## Ti2W2N3 (I4/mmm)
HSEsol results
unit-cell volume: 144.5 Å³
number of formula units Z: 2

## MgCd4ZnO6 (Cm)
PBE results
unit-cell volume (24 atoms): 295.7 Å³
volume per atom: 12.32 Å³

## alpha-Rh2As
B3LYP results
unit-cell volume (Z = 4): 190.3 Å³

## Y8As3PS3 (R-3m)
r²SCAN results
unit-cell volume (hexagonal axes): 1084 Å³
number of atoms in the cell: 45

## potassium copper phosphide KCuP (#194)
r²SCAN results
unit-cell volume: 135.4 Å³
number of atoms in the cell: 6

## SiGe (#164)
PBEsol results
unit-cell volume (4 atoms): 85.67 Å³
volume per atom: 21.42 Å³

## B8 AlAs
PET-MAD-S 1.6 (machine-learned potential) results
unit-cell volume: 72.86 Å³
number of formula units Z: 2

## WMoS4 (P-6m2)
PBE+rVV10L results
unit-cell volume (6 atoms): 109.8 Å³

## Rh-Sn-Pb compound Rh6SnPb (#65)
HSE12 results
unit-cell volume (Z = 2): 242.5 Å³

## Pb3SnSSe3 (#8)
PET-MAD-S 1.6 (machine-learned potential) results
unit-cell volume: 454.6 Å³
number of formula units Z: 2

## Tl2CeCu2S4 (C2/m)
r²SCAN results
unit-cell volume (Z = 2): 412.7 Å³

## hafnium germanide Hf5Ge4 (#62)
r²SCAN results
unit-cell volume: 669.6 Å³
number of formula units Z: 4

## HgHF (#129)
GAM results
unit-cell volume: 82.54 Å³
number of atoms in the cell: 6

## Pb4SSe2Te (#115)
PBEsol+U+SOC results
unit-cell volume: 316.2 Å³
number of atoms in the cell: 8
volume per atom: 39.52 Å³

## Ni2Si (P4/nmm)
r²SCAN results
unit-cell volume (Z = 2): 67.44 Å³
volume per atom: 11.24 Å³

## L10 NiCu (P4/mmm)
MEAM (force field) results
unit-cell volume (2 atoms): 22.70 Å³

## C2N2S3 (#62)
rVV10 results
unit-cell volume (Z = 4): 524.8 Å³

## delta-HfN
PET-MAD-S 1.6 (machine-learned potential) results
unit-cell volume (8 atoms): 92.96 Å³

## yttrium nickel antimonide YNiSb (#216)
PET-OMat-S (machine-learned potential) results
unit-cell volume (12 atoms): 256.6 Å³

## Sb2O3 (#166)
PBE results
unit-cell volume (hexagonal axes): 1256 Å³
number of atoms in the cell: 60

## Li-In compound LiIn3 (#221)
PBE results
unit-cell volume (Z = 1): 96.34 Å³
volume per atom: 24.09 Å³

## SiO2 (#141)
MACE-MPA-0+D3(BJ) (machine-learned potential) results
unit-cell volume: 105.3 Å³
number of atoms in the cell: 12
volume per atom: 8.774 Å³

## Mo2Ru4IrAl (R-3m)
HSE06 results
unit-cell volume (hexagonal axes): 336.3 Å³
number of formula units Z: 3
volume per atom: 14.01 Å³

## In2TeS (#46)
PET-OMat-S (machine-learned potential) results
unit-cell volume: 490.7 Å³
number of formula units Z: 4